Computed values

When monoclinic LiTiI4 [P2/m] is calculated with DFT-HSE06, the calculated band gap is 2.37 eV.

We ran DFT-r2SCAN on Zr2RhB6 [Pbam] and found that its imaginary dielectric function ε2 (interband only) at 3 eV is 16 and its imaginary dielectric function ε2 (interband only) at 5 eV is 9.2.